DFT results

crystal	symmetry	method	result
RbLiTaNbO6	#160	SevenNet-l3i5+D3(BJ) (machine-learned potential)	cell volume V (hexagonal axes) 395.2 Å³; number of formula units Z 3
Os3Rh	#221	DFT (PBE)	cell volume V (Z = 1) 56.84 Å³; volume per atom 14.21 Å³
Ti2CrMn2Fe	C2/m	MACE-MPA-0 (machine-learned potential)	cell volume V 156.3 Å³; number of atoms in the cell 12
Sr2InTaO6	P21/c	r2SCAN meta-GGA	cell volume V (Z = 2) 268.4 Å³
TaNi3	Pmmn	DFT (PBEsol)	cell volume V 95.07 Å³; number of atoms in the cell 8
BeGePSb	Cc	r2SCAN meta-GGA	cell volume V (Z = 4) 336.9 Å³; volume per atom 21.06 Å³
Sc2RuPd	Fm-3m	r²SCAN+SOC	cell volume V 270.2 Å³; number of formula units Z 4; volume per atom 16.89 Å³
germanium disulphide	#22	r2SCAN meta-GGA	cell volume V 4886 Å³; number of formula units Z 32